Compound & Symmetry & Case & Method & Remark & Result \\
\hline
chalcopyrite Ga0.5Al0.5P & - & hydrogen interstitial (H_i) & r²SCAN+rVV10 & may include the filling of a band & binding energy of one added H atom -2.01 eV \\
Pt3CoAs8 & #148 & hydrogen interstitial (H_i) & r2SCAN meta-GGA & in a cell of 12 atoms & binding energy of one added H atom -0.27 eV; volume that one added H atom takes up 2.7 Å³ \\
Ni7Ti3 & #12 & hydrogen interstitial (H_i) & OFR2 & in a cell of 20 atoms & binding energy of one added H atom 0.02 eV; volume that one added H atom takes up 2.3 Å³ \\
NiCoSi4 & #123 & hydrogen interstitial (H_i) & r2SCAN meta-GGA & - & binding energy of one added H atom -1.17 eV; volume that one added H atom takes up 2.3 Å³; change of the cell's net moment with one H atom added 0.00 μB \\